BiAs₆ (C2/m, #12) by WC → cell volume (14 atoms) 309.5 Å³, volume per atom 22.10 Å³